Simulation summary

Q: What does DFT-r2SCAN give for CuInAl4S8 (F-43m) (anion: S)?
A: The hydrolysis reaction energy ΔE for H₂S generation is -1.24 eV per H₂O.